DFT results

| formula | space group | system | theory | Seebeck coefficient without doping at 600 K, with scattering in proportion to the density of states [μV/K] |
|---|---|---|---|---|
| SrNd3ON3 | P4/mmm | temperature: 600 | scattering in proportion to the density of states in r2SCAN with spin-orbit coupling | -228 |